First-principles data

When Cs3BiF6 (space group #225) is calculated with HSE06 hybrid DFT, the cell volume (40 atoms) is 1051 Å³ and the volume per atom is 26.28 Å³. We ran OFR2 on Y3C2 (space group R-3m) and found that its unit-cell volume (hexagonal axes, 15 atoms) is 313.2 Å³. When CaN9 (space group #2) is calculated with r2SCAN meta-GGA, the volume of the conventional unit cell is 358.6 Å³, the number of atoms in the cell is 20 and the volume per atom is 17.93 Å³. We ran PET-MAD-S 1.6 (machine-learned potential) on InGaAlAs3 (space group Cm) and found that its unit cell volume is 294.9 Å³ and its number of formula units Z is 2. When Ba2HfSi2O8 (space group P4bm) is calculated with r2SCAN meta-GGA, the cell volume V (26 atoms) is 394.2 Å³ and the volume per atom is 15.16 Å³. We ran r2SCAN+U on BaTm2NiO5 (space group #71) and found that its cell volume V (Z = 2) is 237.6 Å³. When MgCu2SnSe4 (space group #82) is calculated with r2SCAN50, the volume of the conventional unit cell (16 atoms) is 383.4 Å³ and the volume per atom is 23.96 Å³. We ran DFT (PBEsol) on MnCr2PbSe6 (space group R3) and found that its cell volume V (hexagonal axes, 30 atoms) is 640.3 Å³.